DFT results

r²SCAN+rVV10 gives NiPd2S6 (space group P2_1/c) a net magnetization of 0.00 Bohr magnetons per atom.
r²SCAN gives KB4N4Cl (space group P3m1) a net magnetization of 0.00 Bohr magnetons per atom.
r²SCAN+D4 gives GaAlS3 (space group C2/m) a net magnetization of 0.00 Bohr magnetons per atom.
r²SCAN+rVV10 predicts that MgIn2Po4 (space group I-4) has a net magnetization of 0.00 Bohr magnetons per atom.